{"formula": "Ag1 Mg1 Pd2", "sg": "Fm-3m", "xc": "OFR2", "cell volume (16 atoms) [Å³]": 248.1, "volume per atom [Å³]": 15.51}
{"formula": "SrHfAs2", "sg": "R-3m", "xc": "r2SCAN", "unit-cell volume (hexagonal axes, 12 atoms) [Å³]": 295.6, "volume per atom [Å³]": 24.63}